Calculated properties

- Al2FeMo3 (P4mm, #99): DFT-PBEsol (remark: another spin order may be lower) magnetic moment per formula unit 0.63 μB
- Mn5MgAs4 (Ima2, #46): DFT (r2SCAN) magnetic moment per formula unit 0.00 μB
- Pt6Rh5Ru (Immm, #71): DFT (r2SCAN) magnetic moment per formula unit 0.00 μB
- Ir4LaBa (F-43m, #216): DFT-PBE magnetic moment per formula unit 0.00 μB